{"compound": "F13OPSb2", "space_group": "P21/c", "method": "r2SCAN+rVV10", "conventional cell volume (68 atoms) [Å³]": 991.4}
{"compound": "HfSb", "space_group": "P213", "method": "r2SCAN", "volume of the conventional unit cell (Z = 4) [Å³]": 176.6}